Calculated properties

r²SCAN predicts that LaPdGa (Pnma) has a Drude plasma frequency in the a direction of 2.7 eV, a b-axis plasma energy of 3.0 eV and a ħω_p,c of 2.5 eV.

r²SCAN predicts that Y3SnC (#221) has a Drude plasma energy of 3.1 eV, a root-mean-square Fermi velocity of 0.45 ×10⁶ m/s, a Fermi-level density of states g(EF) summed over spin of 0.44 per eV per atom, an electron-phonon interaction constant λel-ph of 0.27, a λtr of 0.30 and a phonon energy at which the cumulative transport electron-phonon coupling reaches half its total of 17 meV.

PBEsol + SOC predicts that Zr2Sb (I4/mmm) has a Drude plasma energy of 3.6 eV, a root-mean-square Fermi velocity of 0.35 ×10⁶ m/s, a Fermi-level density of states g(EF) summed over spin of 0.87 per eV per atom, an electron-phonon interaction constant λel-ph of 0.55, a λtr of 0.59 and a phonon energy at which the cumulative transport electron-phonon coupling reaches half its total of 16 meV.

r²SCAN gives AuCu3-type YIn3 (Pm-3m) a Drude plasma energy of 6.6 eV, a root-mean-square Fermi velocity of 0.88 ×10⁶ m/s, a Fermi-level density of states g(EF) summed over spin of 0.52 per eV per atom, an electron-phonon interaction constant λel-ph of 0.51, a λtr of 0.51 and a phonon energy at which the cumulative transport electron-phonon coupling reaches half its total of 12 meV.

r²SCAN predicts that LaZr2Pd9 (#123) has a Drude plasma energy of 3.3 eV, a root-mean-square Fermi velocity of 0.78 ×10⁶ m/s, a Fermi-level density of states g(EF) summed over spin of 0.12 per eV per atom, an electron-phonon interaction constant λel-ph of 0.06, a λtr of 0.06 and a phonon energy at which the cumulative transport electron-phonon coupling reaches half its total of 16 meV.

PBEsol + SOC gives TaMoC (#129) a Drude plasma energy of 5.9 eV, a root-mean-square Fermi velocity of 0.51 ×10⁶ m/s, an Allen–Dynes logarithmically averaged phonon energy of 21 meV, a ħω̄_2 of 34 meV, a λ⟨(ħω)²⟩ of 1000 meV² and a phonon energy ħω where cumulative λ(ω) reaches λ/2 of 18 meV.

r²SCAN gives CaNi2Si2 (#139) a Drude plasma frequency in the a direction of 5.5 eV and a ħω_p,c of 5.5 eV.

r²SCAN predicts that HoPd2Ge2 (I4/mmm) has a Drude plasma energy of 5.5 eV, a root-mean-square Fermi velocity of 0.69 ×10⁶ m/s, an Allen–Dynes logarithmically averaged phonon energy of 10 meV, a ħω̄_2 of 14 meV, a λ⟨(ħω)²⟩ of 100 meV² and a phonon energy ħω where cumulative λ(ω) reaches λ/2 of 9.5 meV.

PBEsol gives Fe7Al2 (P-3m1) a majority-spin plasma energy of 2.9 eV, a density of states at the Fermi energy in the majority spin channel of 0.37 per eV per atom, a majority-spin electron–phonon coupling constant λ of 0.23, a transport e-ph coupling strength of majority-spin electrons of 0.23, a plasma frequency of the minority-spin carriers of 1.8 eV and a minority-spin electronic density of states N_↓(EF) of 0.52 per eV per atom.

r²SCAN predicts that LiCu2P2 (#139) has a Drude plasma energy of 4.9 eV, a root-mean-square Fermi velocity of 0.84 ×10⁶ m/s, an Allen–Dynes logarithmically averaged phonon energy of 19 meV, a ħω̄_2 of 26 meV, a λ⟨(ħω)²⟩ of 150 meV² and a phonon energy ħω where cumulative λ(ω) reaches λ/2 of 18 meV.

r²SCAN predicts that IrPdB (#43) has a Drude plasma energy of 3.4 eV, a root-mean-square Fermi velocity of 0.36 ×10⁶ m/s, a Fermi-level density of states g(EF) summed over spin of 0.41 per eV per atom, an electron-phonon interaction constant λel-ph of 0.38, a λtr of 0.37 and a phonon energy at which the cumulative transport electron-phonon coupling reaches half its total of 13 meV.

r²SCAN predicts that Ti4AlCN2 (#194) has a Drude plasma energy of 2.1 eV, a root-mean-square Fermi velocity of 0.21 ×10⁶ m/s, a Fermi-level density of states g(EF) summed over spin of 0.41 per eV per atom, an electron-phonon interaction constant λel-ph of 0.45, a λtr of 0.44 and a phonon energy at which the cumulative transport electron-phonon coupling reaches half its total of 37 meV.